Compound	Space group	System	Method	Result
tetragonal Na7O2Br3	I4/mmm, #139	-	DFT (r2SCAN)	net magnetic moment μ 0.00 μB/atom
Ti2V3Ga	P63/mmc	-	DFT (r2SCAN)	density ρ 5.94 g/cc; decomposition energy (negative if stable) 68 meV per atom; crystal binding energy relative to isolated atoms 4.53 eV atom⁻¹; DOS at the Fermi level 1.29 per eV per atom
ScUHf2N4	R3m	-	DFT (r2SCAN)	enthalpy of formation -1.91 eV atom⁻¹
KNaLuF5	C2/m	-	r2SCAN, of the electrons alone, at long wavelengths	refractive index anisotropy (Δn) 0.020; optical refractive index 1.433
trigonal In3GaTeSe3	P3m1, #156	S replacing Se (S_Se) (site 3 of 3), 1 in every 12 substituted	PBE+D3(BJ)	a 4.030 angstrom; unit-cell parameter c 16.51 angstrom; average bond length at the dopant site (3 nearest neighbors) 2.554 angstrom; change in average atomic volume -0.657 %
monoclinic Lu2YN2I3	C2/m, #12	-	r2SCAN+rVV10	enthalpy of formation -1.70 eV atom⁻¹
rhombohedral TiVO3	R3c, #161	-	r2SCAN+U	density ρ 4.69 g/cc; decomposition energy (negative if stable) 16 meV per atom
tetragonal LaFe4Al8	I4/mmm, #139	-	DFT (r2SCAN)	maximum magnetic moment on an individual atom 2.22 Bohr magnetons; Js 0.00 T; abs((N_↑ − N_↓)/(N_↑ + N_↓)) at EF 0.0 %; energy advantage of parallel spin alignment over the best alternative arrangement -6 meV per magnetic atom
cubic Li2RhPb	F-43m, #216	-	DFT (r2SCAN)	density ρ 8.33 g/cc; decomposition energy (negative if stable) -10 meV per atom; crystal binding energy relative to isolated atoms 3.19 eV atom⁻¹; DOS at the Fermi level 0.46 per eV per atom
orthorhombic ScPb2TaO6	Pmm2, #25	ε_biax = -0.5% in the (001) plane	DFT-PBEsol	E_strain 0.573 meV per atom; ⟨σ∥⟩ (tension positive) -1.152 GPa
rosiaite-type CaSb2O6	-	-	DFT-PBE	net magnetic moment μ 0.00 μB/atom
In3P2Sb	Imm2	-	DFT-PBEsol	lowest zone-centre optic mode frequency (negative when imaginary) 46.25 cm⁻¹